DFT results

[r2SCAN meta-GGA] GeIr2La in I41/amd: Ge 4s orbital occupancy per atom = 1.3, normalized first moment of the occupied Ge 4s projected density of states about EF = -9.58 eV, Ge 4p orbital occupancy per atom = 2.8, normalized first moment of the occupied Ge 4p projected density of states about EF = -4.05 eV
[r2SCAN meta-GGA] In3LaRhZn in Pmma: La 5d orbital occupancy per atom = 2.2, normalized first moment of the occupied La 5d projected density of states about EF = -2.15 eV, La 4f orbital occupancy per atom = 0.2, normalized first moment of the occupied La 4f projected density of states about EF = -1.23 eV, Rh 4d orbital occupancy per atom = 8.5, normalized first moment of the occupied Rh 4d projected density of states about EF = -2.32 eV
[r2SCAN meta-GGA] Ge3SiSr2 in Fmmm: Ge 4s orbital occupancy per atom = 1.5, normalized first moment of the occupied Ge 4s projected density of states about EF = -8.47 eV, Ge 4p orbital occupancy per atom = 3.2, normalized first moment of the occupied Ge 4p projected density of states about EF = -2.92 eV, Si 3p orbital occupancy per atom = 3.1, normalized first moment of the occupied Si 3p projected density of states about EF = -3.46 eV
[r2SCAN meta-GGA] AlLa2Ni2Zn3 in Cm: La 5d orbital occupancy per atom = 2.7, normalized first moment of the occupied La 5d projected density of states about EF = -2.51 eV, La 4f orbital occupancy per atom = 0.2, normalized first moment of the occupied La 4f projected density of states about EF = -1.57 eV, Ni 3d orbital occupancy per atom = 8.9, normalized first moment of the occupied Ni 3d projected density of states about EF = -2.04 eV
[r2SCAN meta-GGA] Tl2SnF4 in P21/m: Sn 5p orbital occupancy per atom = 1.0, barycentre of the filled part of the Sn 5p band referenced to the valence band edge Ev = -3.60 eV, F 2p orbital occupancy per atom = 5.6, barycentre of the filled part of the F 2p band referenced to the valence band edge Ev = -3.98 eV
[r2SCAN+U] MnO8Sb2Ti in Cmmm: Mn 3d orbital occupancy per atom = 5.1, barycentre of the filled part of the Mn 3d band referenced to the valence band edge Ev = -2.27 eV, Ti 3d orbital occupancy per atom = 1.9, barycentre of the filled part of the Ti 3d band referenced to the valence band edge Ev = -4.90 eV, Sb 5s orbital occupancy per atom = 0.7, barycentre of the filled part of the Sb 5s band referenced to the valence band edge Ev = -9.91 eV
[r2SCAN+rVV10] AgBrCl2 in R-3m: Ag 4d orbital occupancy per atom = 9.9, barycentre of the filled part of the Ag 4d band referenced to the valence band edge Ev = -2.37 eV, Br 4p orbital occupancy per atom = 4.9, barycentre of the filled part of the Br 4p band referenced to the valence band edge Ev = -2.30 eV, Cl 3p orbital occupancy per atom = 5.4, barycentre of the filled part of the Cl 3p band referenced to the valence band edge Ev = -3.49 eV
[r2SCAN meta-GGA] cadmium gallate spinel: O 2p orbital occupancy per atom = 5.0, barycentre of the filled part of the O 2p band referenced to the valence band edge Ev = -2.16 eV
[r2SCAN meta-GGA] GeHfPd in P-62m: Hf 5d orbital occupancy per atom = 3.0, normalized first moment of the occupied Hf 5d projected density of states about EF = -2.71 eV, Pd 4d orbital occupancy per atom = 9.2, normalized first moment of the occupied Pd 4d projected density of states about EF = -3.76 eV, Ge 4s orbital occupancy per atom = 1.3, normalized first moment of the occupied Ge 4s projected density of states about EF = -9.54 eV
[r2SCAN meta-GGA] Cu2FeGeS4 in I-42m: Cu 3d orbital occupancy per atom = 9.7, barycentre of the filled part of the Cu 3d band referenced to the valence band edge Ev = -2.01 eV, Fe 3d orbital occupancy per atom = 6.4, barycentre of the filled part of the Fe 3d band referenced to the valence band edge Ev = -2.97 eV, Ge 4s orbital occupancy per atom = 1.3, barycentre of the filled part of the Ge 4s band referenced to the valence band edge Ev = -10.58 eV
[r2SCAN meta-GGA] Ga4InLa2Pt3 in P-4m2: Ga 4p orbital occupancy per atom = 2.1, normalized first moment of the occupied Ga 4p projected density of states about EF = -3.05 eV
[r2SCAN+rVV10] CuMnSrTe3 in Cmcm: Cu 3d orbital occupancy per atom = 9.8, normalized first moment of the occupied Cu 3d projected density of states about EF = -2.55 eV, Mn 3d orbital occupancy per atom = 5.4, normalized first moment of the occupied Mn 3d projected density of states about EF = -3.54 eV, Te 5s orbital occupancy per atom = 1.9, normalized first moment of the occupied Te 5s projected density of states about EF = -11.23 eV
[r2SCAN+U] B4Ni3O10Zn in P1: O 2p orbital occupancy per atom = 5.1, barycentre of the filled part of the O 2p band referenced to the valence band edge Ev = -3.60 eV
[r2SCAN meta-GGA] AcCdPd4 in F-43m: Ac 6d orbital occupancy per atom = 2.5, normalized first moment of the occupied Ac 6d projected density of states about EF = -2.51 eV, Ac 5f orbital occupancy per atom = 0.5, normalized first moment of the occupied Ac 5f projected density of states about EF = -2.42 eV, Pd 4d orbital occupancy per atom = 9.3, normalized first moment of the occupied Pd 4d projected density of states about EF = -2.50 eV
[r2SCAN meta-GGA] C2TaV2 in R-3m: Ta 5d orbital occupancy per atom = 3.8, V 3d orbital occupancy per atom = 3.8, normalized first moment of the occupied V 3d projected density of states about EF = -2.56 eV, C 2p orbital occupancy per atom = 3.3, normalized first moment of the occupied C 2p projected density of states about EF = -4.89 eV
[r2SCAN meta-GGA] CdCsH5K2 in I4/mcm: Cs 5p orbital occupancy per atom = 6.0, barycentre of the filled part of the Cs 5p band referenced to the valence band edge Ev = -8.02 eV, K 3p orbital occupancy per atom = 6.0, barycentre of the filled part of the K 3p band referenced to the valence band edge Ev = -13.68 eV, Cd 4d orbital occupancy per atom = 10, barycentre of the filled part of the Cd 4d band referenced to the valence band edge Ev = -7.66 eV